Calculated properties

scheelite ErCrO₄
functional: r2SCAN+U
vibrational entropy S_vib at T = 50 K: 7.2 J/(mol K)
vibrational entropy S_vib at T = 100 K: 28.2 J/(mol K)
vibrational entropy S_vib at T = 200 K: 75.6 J/(mol K)
vibrational entropy S_vib at T = 298 K: 115.2 J/(mol K)
vibrational entropy S_vib at T = 600 K: 203.4 J/(mol K)
vibrational entropy S_vib at T = 1000 K: 275.4 J/(mol K)

Sc₃AlO₆ (R-3, #148)
functional: r²SCAN
vibrational entropy S_vib at T = 50 K: 3 J/(mol K)
vibrational entropy S_vib at T = 100 K: 19 J/(mol K)
vibrational entropy S_vib at T = 200 K: 80 J/(mol K)
vibrational entropy S_vib at T = 298 K: 143 J/(mol K)
vibrational entropy S_vib at T = 600 K: 288 J/(mol K)
vibrational entropy S_vib at T = 1000 K: 409 J/(mol K)